Calculated properties

Compound, Symmetry, Functional, Energy above hull [meV/atom], Cohesive energy [eV/atom], States at Fermi level [per eV per atom], Unenhanced Sommerfeld coefficient [mJ/(mol K²)], Density [g/cm³]
Zr2Ni3PdIn2, P-4m2, r2SCAN meta-GGA, 29, 4.78, 0.75, 14.16, 8.98